Computed values

Formula  Symmetry  Functional  Calculated bandgap energy [eV]
PbGaF5  C2/c  DFT-HSE06  6.26